Formula  Space group  Theory  L*  CIE a*  CIELAB b* (+ yellow, − blue)  Chroma in the CIE L*a*b* colour space
CeIrAlH2  P63/mmc  r²SCAN  68  4  16  17